DFT results

r²SCAN predicts that cubic La₄IrAl (space group F4̄3m) has a net magnetic moment per f.u. of 0.45 μ_B.